{"compound": "Al3Re on amorphous SiO2", "method": "r2SCAN", "remark": "a learned potential made the glass", "gate electrode EWF [eV]": 3.893, "vacuum work function of the electrode cleaved from the insulator [eV]": 4.113, "work of separation with slabs frozen at the interface geometry [J/m^2]": 0.960}
{"compound": "crystalline Nb3HfC4/a-ZrO2, interfacial oxygen 4.5 nm⁻²", "method": "r2SCAN", "remark": "a learned potential made the glass; this method failed its lab check", "gate electrode EWF [eV]": 3.852}
{"compound": "crystalline Hf3Tl on amorphous Al2O3", "method": "r2SCAN", "remark": "a learned potential made the glass; this method failed its lab check", "gate electrode EWF [eV]": 3.589}
{"compound": "crystalline Pt3Mo on amorphous Al2O3 with 7 O/nm² between them", "method": "r2SCAN", "remark": "a learned potential made the glass; this method failed its lab check", "gate electrode EWF [eV]": 6.387}
{"compound": "W/a-HfSiO4", "method": "r2SCAN", "remark": "a learned potential made the glass; this method failed a lab check: effective work function on HfO₂", "gate electrode EWF [eV]": 4.29}
{"compound": "Ag3Ti on amorphous HfO2", "method": "r2SCAN", "remark": "a learned potential made the glass; this method failed a lab check: effective work function on HfO₂", "gate electrode EWF [eV]": 3.770}
{"compound": "largely disordered LuTi/a-ZrO2, interfacial oxygen 4.5 nm⁻²", "method": "r2SCAN", "remark": "a learned potential made the glass; this method failed its lab check", "gate electrode EWF [eV]": 3.431}
{"compound": "BePt on amorphous SiO2", "method": "r2SCAN", "remark": "a learned potential made the glass", "gate electrode EWF [eV]": 4.53, "vacuum work function of the electrode cleaved from the insulator [eV]": 4.64, "work of separation with slabs frozen at the interface geometry [J/m^2]": 1.21}
{"compound": "crystalline TiWN2/a-ZrO2, interfacial oxygen 4.5 nm⁻²", "method": "r2SCAN", "remark": "a learned potential made the glass; this method failed its lab check", "gate electrode EWF [eV]": 4.651}
{"compound": "crystalline Ti3AlN4/a-ZrO2, interfacial oxygen 7 nm⁻²", "method": "r2SCAN", "remark": "a learned potential made the glass; this method failed its lab check", "gate electrode EWF [eV]": 4.930}
{"compound": "AgPb on amorphous Al2O3", "method": "r2SCAN", "remark": "a learned potential made the glass; this method failed a lab check: effective work function on HfO₂", "gate electrode EWF [eV]": 4.038}
{"compound": "largely disordered LaPt on amorphous Al2O3 with 2 O/nm² between them", "method": "r2SCAN", "remark": "a learned potential made the glass; this method failed its lab check", "gate electrode EWF [eV]": 3.238}